{"compound": "Co3Al2", "space_group": "P4/mmm, #123", "method": "PBEsol+DMFT", "electronic heat capacity coefficient γ [mJ/(mol K²)]": 36.505}
{"compound": "IrCo5", "space_group": "P-62m, #189", "method": "PBEsol+DMFT", "electronic heat capacity coefficient γ [mJ/(mol K²)]": 66.66}
{"compound": "CrNiAl2", "space_group": "P4/mmm, #123", "method": "r2SCAN", "energy above hull [meV/atom]": 97, "cohesive energy [eV/atom]": 4.20, "states at Fermi level [per eV per atom]": 0.40, "unenhanced Sommerfeld coefficient [mJ/(mol K²)]": 3.80, "density [g/cm³]": 5.31}
{"compound": "ZrTi2Ni3PdAs4", "space_group": "Pm, #6", "method": "r2SCAN", "energy above hull [meV/atom]": 32, "cohesive energy [eV/atom]": 4.84, "states at Fermi level [per eV per atom]": 0.20, "unenhanced Sommerfeld coefficient [mJ/(mol K²)]": 5.2, "density [g/cm³]": 7.49}